DFT results

Calculations on a neutral Hf vacancy in a sheet of Hf2SnS6 (36-atom cell) with r2SCAN yield a calculated largest gap near E_F of 1.136 eV and a calculated E_LUMO − E_HOMO of 1.136 eV.
Calculations on a neutral Sb vacancy (site 2 of 2) in Al5P2Sb3 (space group Imm2, orthorhombic) (cell size N_atoms = 30) with B3LYP (remark: doubtful: the run may have ended in a false, metastable or unconverged electronic or spin state) yield a calculated largest gap near E_F of 0.817 eV, a calculated E_LUMO − E_HOMO of 0.000 eV, a net μ_spin per cell of 0.500 μB and a largest single-site spin moment (m_max) of 0.069 μB.
In the lab, undoped GeO2 (hexagonal, quartz type, P3121) shows a band gap of 6.6 eV. Calculations on Na substituting for Ge in alpha-quartz GeO2 (space group P3121) (1 in 9) with LDA (remark: doubtful) yield a calculated largest gap near E_F of 2.548 eV.
Calculations on a neutral O vacancy (site 5 of 7) in Mg2Nb2O7 (space group P-1) (44-atom cell) with LDA yield a calculated largest gap near E_F of 2.383 eV and a calculated E_LUMO − E_HOMO of 0.985 eV.